| compound | symmetry | method | result |
|---|---|---|---|
| Pb2La2O7 | Fd-3m | r²SCAN+rVV10 | volume of the conventional unit cell (88 atoms) 1323 Å³ |
| Sn7Si | P-43m | GGA-PBEsol | volume of the conventional unit cell (8 atoms) 261.2 Å³; volume per atom 32.64 Å³ |
| VNbO5 | P4/nmm | HSE06+D3 | volume of the conventional unit cell 191.0 Å³; number of atoms in the cell 14 |
| CdMn2Te3 | P-3m1 | SevenNet-l3i5 (machine-learned potential) | volume of the conventional unit cell 303.8 Å³; number of formula units Z 2 |